[OFR2] orthorhombic Ba2MgCdGa6 in C222, orthorhombic: unit-cell volume = 457.5 Å³, number of formula units Z = 2
[PET-OMAD-S (machine-learned potential)] monoclinic niobium diantimonide in C2/m, monoclinic: conventional cell volume (12 atoms) = 266.2 Å³, volume per atom = 22.18 Å³
[r2SCAN, at 300 K with vibrations] hcp elemental gadolinium: volume of the conventional unit cell = 68.42 Å³, number of atoms in the cell = 2
[rSCAN] orthorhombic Ti2N2O in Cmc21, orthorhombic: unit cell volume (20 atoms) = 328.6 Å³, volume per atom = 16.43 Å³